When CuC6H8O4·2H2O in #2 is calculated with r2SCAN+rVV10, the bulk over shear modulus is 2.25, the longitudinal sound speed is 5.15 km/s, the transverse sound speed is 2.72 km/s, the mean sound speed is 3.04 km/s, the Debye temperature is 454 K and the minimum lattice thermal conductivity is 1.5 W/(m K).
We ran r²SCAN on Zn2IrAg in #119 (at the lattice parameters of MgIrZn2) and found that its density of states within about 0.2 eV of the Fermi level is 0.395 states/eV per atom, its mean Fermi velocity is 6.569 10⁵ m/s, its Drude plasma energy (mean over directions) is 5.756 eV, its Drude plasma energy (in the basal plane) is 5.206 eV, its Drude plasma energy (along c) is 6.724 eV and its resistivity times mean free path, ρλ (mean over directions) is 10.44 10⁻¹⁶ Ω m².
When C_As in Na8GeAs4 in #227 is calculated with r2SCAN with HSE06 band edges (remark: further charges may be stable), the transition level above valence band (+2/0) is 0.40 eV and the transition level below conduction band (+2/0) is 0.31 eV.
When C26H28Cl2N4O2RuS2 in #5 is calculated with r2SCAN+rVV10, the electrons per atom (filled shells, C 2p) is 2.9, the band centre from the valence band top (filled shells, C 2p) is -5.51 eV, the electrons per atom (filled shells, O 2p) is 4.8, the band centre from the valence band top (filled shells, O 2p) is -3.70 eV, the electrons per atom (filled shells, S 3p) is 2.5 and the band centre from the valence band top (filled shells, S 3p) is -6.59 eV.
When the (100) surface of SrZn2InGa in I4mm (4.4 Å film) is calculated with r²SCAN, the mean distance to the nearest neighbour is 2.696 Å, the distance between the film's outermost nuclei is 3.175 Å and the shortest distance between two atoms is 2.482 Å.
When a sheet of TiSbSe4 in C2/m (1 layer) is calculated with HSE06+D3(BJ), the calculated band gap is 0.00 eV.
We ran r2SCAN+U on Sn2PuTlCl8 in #2 and found that its electrons per atom (filled shells, Tl 6s) is 2.0, its band centre from the valence band top (filled shells, Tl 6s) is -3.54 eV, its electrons per atom (filled shells, Tl 6p) is 0.7, its electrons per atom (filled shells, Pu 6d) is 1.7, its electrons per atom (filled shells, Pu 5f) is 5.2 and its band centre from the valence band top (filled shells, Pu 5f) is -0.57 eV.
We ran r²SCAN on Na14Mg2O9 in P-3 and found that its hole mass (in the ab plane) is 23 m_e.